DFT results

Ga4CoMg [Pmma] | r²SCAN | average Bader charge of Mg: 1.59 e | average Bader charge of Co: -0.83 e | average Bader charge of Ga: -0.19 e
IrV3O9 [C2/c], V on Ir's site | r2SCAN with HSE06 band edges (remark: further charges may be stable) | number of unpaired electrons (q = +2): 0.00 | number of unpaired electrons (q = +1): 1 | number of unpaired electrons (q = 0): 2
Ba3Ag2In [P4/mmm] | r²SCAN | calculated VBM–CBM gap: 0.0 eV
alpha-molybdenum(VI) oxide, interstitial lithium atom | HSE (remark: further charges may be stable) | 0–0 transition energy for hole capture starting from charge state 0: 3.18 eV | relaxation energy E_rel (hole capture, initial charge 0): 0.76 eV | mean phonon energy ħω for hole capture at q = 0: 80 meV | lower bound on the Huang–Rhys factor S for hole capture in charge state 0: 9.6 | classical activation energy for non-radiative capture of a hole by the defect with charge 0: 1.92 eV | vertical emission energy for radiative hole capture by the 0 state: 2.42 eV
RhSbO4 [P21/c], at 300 kelvin | r²SCAN | third-order force as a percentage of the second-order force for classical thermal displacements: 12 | four-phonon share of heat-carrying phonon scattering in per cent: 24 | Wigner coherence term as a percentage of total κ_L: 1
Bi5InSr2 [I4/mmm] | r2SCAN+rVV10 | interband ε_2 at 0.5 eV: 89 | interband ε_2 at 0.75 eV: 75 | interband ε_2 at 1 eV: 55 | interband ε_2 at 1.25 eV: 37 | interband ε_2 at 1.5 eV: 30 | interband ε_2 at 2 eV: 15
SnUS4 [C2/m] | r2SCAN+rVV10 | formation energy per atom: -0.9 eV/atom
Rb3MoO4 [Pmn21] | r2SCAN+U+rVV10 | E(VB) − E(VB−1) in the spin channel of the valence-band maximum: 0.00 eV
interface of AlAsP (P fraction 0.875) with AlGaP (Al fraction 0.25) grown on Al0.25Ga0.75P(001) | HSE06 with spin–orbit coupling | electron barrier from AlAs0.125P0.875 into Al0.25Ga0.75P: 0.477 eV | hole barrier from AlAs0.125P0.875 into Al0.25Ga0.75P: -0.324 eV | calculated band gap E_g of AlAs0.125P0.875: 2.087 eV | calculated band gap E_g of Al0.25Ga0.75P: 2.239 eV
ullmannite-type IrSbSe [P213] | r²SCAN (remark: signs depend on the cell's orientation) | d14 coefficient: -1.2 pC/N
In2TeSe [P-6m2] | r2SCAN+rVV10 and r2SCAN | centre of the most intense infrared absorption band: 168 cm-1 | I_IR of the strongest band: 249 km/mol | sum of infrared (IR) band intensities: 471 km/mol | highest polar longitudinal optical phonon frequency: 191 cm-1
monoclinic BiSrO3 | r2SCAN with spin–orbit coupling (remark: The undoped crystal's own electrons and holes change the coefficient by 10 μV/K or more up to 10¹⁸ per cm³ at 600 K and up to 10¹⁹ at 900 K, and the second set's often at heavier doping and lower temperature too. Those values, of which some even have their sign reversed, hang on the gap, and on giving electrons and holes the same relaxation time. r2SCAN usually makes a gap too narrow. HSE06 gives these bands a gap of 1.06 eV) | undoped conductivity σ divided by scattering time τ at 600 K: 0.023 ×10¹⁸ per Ω m s | undoped conductivity σ divided by scattering time τ at 900 K: 0.30 ×10¹⁸ per Ω m s